Computed values

| Compound | Space group | Method | Remark | Result |
|---|---|---|---|---|
| PtCo3GeSi3 | Pm | r2SCAN | - | volume of the conventional unit cell (8 atoms) 101.5 Å³ |
| AmVSi2O7 | C2 | r2SCAN+U | - | unit cell volume (Z = 2) 263.3 Å³ |
| Ga2AlPAs2 | I-4m2 | PBE+D4 | - | unit cell volume 263.7 Å³; number of atoms in the cell 12; volume per atom 21.98 Å³ |
| Sr2ZnF6 | I4/mmm | PBE | - | conventional cell volume (Z = 2) 259.2 Å³ |
| ScIn2Se4 | R-3m | optB86b-vdW | - | cell volume (hexagonal axes) 578.8 Å³; number of atoms in the cell 21 |
| Ca2SeI2 | P-3m1 | r2SCAN+rVV10 | - | unit cell volume (5 atoms) 169.4 Å³; volume per atom 33.88 Å³ |
| In2AuSn | P3m1 | PBE | - | volume of the unit cell (4 atoms) 103.8 Å³ |
| beta-GaS | P63/mmc | r2SCAN+D3(BJ) | - | volume of the unit cell 171.5 Å³; number of formula units Z 4 |
| La2LuScO6 | P-6m2 | SevenNet-0 (machine-learned potential) | - | unit-cell volume (Z = 1) 158.0 Å³; volume per atom 15.80 Å³ |
| TaNbAsP | Pc | PBE | - | volume of the conventional unit cell 134.4 Å³; number of formula units Z 2 |
| La2GaSi5 | Amm2 | HSE12s | - | unit cell volume (Z = 2) 320.0 Å³ |
| LaRuSi2 | P21/m | r2SCAN | - | conventional cell volume (Z = 2) 153.0 Å³ |
| Ti3TaIn2 | P4/mmm | r2SCAN+SOC | - | unit cell volume (Z = 1) 110.9 Å³ |
| Zr3SnO8 | I-42m | MACE-MPA-0 (machine-learned potential) | - | unit-cell volume 283.8 Å³; number of atoms in the cell 24 |
| NaSrSb | F-43m | PBEsol | - | unit-cell volume 433.4 Å³; number of atoms in the cell 12 |
| LaCrO3 | Pm-3m | PBE | not the ground state | unit-cell volume (Z = 1) 59.23 Å³ |
| Pd5Ga | Pmmn | HSE06 | - | volume of the conventional unit cell (Z = 2) 176.9 Å³ |
| Hf2NbAu | P4/mmm | MS1 | - | volume of the unit cell 76.13 Å³; number of atoms in the cell 4 |
| Y3ScIn4 | P4/mmm | r2SCAN+rVV10 | - | unit cell volume (8 atoms) 200.5 Å³ |
| Hf5NbRh4 | P4/mmm | PBEsol | - | unit cell volume 173.1 Å³; number of formula units Z 1 |
| cubic germanium telluride | Fm-3m | r2SCAN | - | volume of the unit cell 213.6 Å³; number of formula units Z 4; volume per atom 26.70 Å³ |
| 2H-molybdenum ditelluride | P63/mmc | optB86b-vdW | - | volume of the conventional unit cell 152.0 Å³; number of formula units Z 2; volume per atom 25.33 Å³ |
| Ag2CdSnTe2Se2 | P1 | r2SCAN | - | unit cell volume 247.2 Å³; number of formula units Z 1 |
| LaYIn2Se4 | P2/m | r2SCAN+rVV10 | - | cell volume V (8 atoms) 237.0 Å³ |